{"compound": "monoclinic magnesium tetrafluoroborate", "space_group": "C2/m", "method": "r²SCAN", "VBM shift per unit temperature at room temperature excluding lattice expansion [meV/K]": 0.82, "VBM ZPR (fixed lattice) [meV]": 875, "valence band edge shift at room temperature (fixed lattice) [meV]": 1035}
{"compound": "monoclinic CaBi₂O₄", "space_group": "Cm", "method": "r2SCAN shifted to the HSE06 gap", "refractive index n_b at 589 nm": 2.38, "refractive index at 589 nm at 43° to the c axis": 2.40, "index of refraction at 589 nm along a principal axis tilted 46° from a": 2.45}
{"compound": "tetragonal B₇N₅As₂", "space_group": "I4̄m2", "method": "GGA-PBEsol", "remark": "doubtful: the gap is so narrow that the bands may be crossed or inverted", "calculated direct band gap [eV]": 0.261}
{"compound": "tetragonal ErNi₂P₂", "space_group": "I4/mmm", "method": "r²SCAN", "C11 [GPa]": 290, "C12 [GPa]": 74.3, "C13 [GPa]": 118, "C33 [GPa]": 273, "C44 [GPa]": 115, "C66 [GPa]": 64.3}
{"compound": "tetragonal Hf₃Si₂", "space_group": "P4/mbm", "method": "r²SCAN", "electronic DOS at the Fermi energy [per eV per atom]": 0.64}
{"compound": "(031)-oriented triclinic Y₄Zr₃O₁₂ surface", "space_group": "P1̄", "system": "ZrO₂-terminated, with Y₄ZrO₈ beneath, from the bulk band edges", "method": "r²SCAN", "surface ionization energy [eV]": 5.74}
{"compound": "hexagonal barium titanium sulfide", "space_group": "P6₃/mmc", "system": "holes", "method": "r2SCAN + spin-orbit coupling", "remark": "The undoped crystal's own electrons and holes change the coefficient by 10 μV/K or more up to 10²⁰ per cm³ at 300 K, up to 10²⁰ at 600 K and up to 10²¹ at 900 K, and the second set's often at heavier doping and lower temperature too. Those values, of which some even have their sign reversed, hang on the overlap, and on giving electrons and holes the same relaxation time. r2SCAN can close a real gap. HSE06 gives these bands a gap of 0.17 eV", "(S²σ/τ)_max at room temperature [×10¹⁰ W/(m K² s)]": 15, "(S²σ/τ)_max at T = 600 K [×10¹⁰ W/(m K² s)]": 48, "(S²σ/τ)_max at T = 900 K [×10¹⁰ W/(m K² s)]": 69}
{"compound": "tetragonal LiCuO", "space_group": "I4/mmm", "system": "mobile electrons", "method": "r2SCAN + spin-orbit coupling", "absolute Seebeck coefficient S(T = 300 K) at doping level N = 1e+18 cm⁻³ [uV/K]": -489, "absolute Seebeck coefficient S(T = 300 K) at doping level N = 1e+19 cm⁻³ [uV/K]": -293, "absolute Seebeck coefficient S(T = 300 K) at doping level N = 1e+20 cm⁻³ [uV/K]": -120, "absolute Seebeck coefficient S(T = 300 K) at doping level N = 1e+21 cm⁻³ [uV/K]": -39}
{"compound": "rhombohedral KCa₃RhO₆", "space_group": "R3̄c", "method": "r²SCAN", "V/N [Å³ per atom]": 13.1}
{"compound": "triclinic Ca₂Cu(Te₂O₄F₂)(TeO₃)₂", "space_group": "P1̄", "method": "r2SCAN+U", "oxygen 2p occupation number per atom": 5.1, "normalized first moment of the occupied O 2p projected density of states about the VBM [eV]": -2.40, "fluorine 2p occupation number per atom": 5.6, "normalized first moment of the occupied F 2p projected density of states about the VBM [eV]": -3.17}
{"compound": "Ga3Al3O8", "space_group": "Cm", "system": "(010) surface", "method": "r²SCAN", "surface energy σ [J m-2]": 1.71}
{"compound": "tetragonal YRh₄CuGa₂", "space_group": "P4/mmm", "method": "r²SCAN", "gallium 4s occupation number per atom": 1.1, "DOS-weighted average of E − E_F over occupied Ga 4s states [eV]": -6.93, "gallium 4p occupation number per atom": 2.1, "DOS-weighted average of E − E_F over occupied Ga 4p states [eV]": -3.39}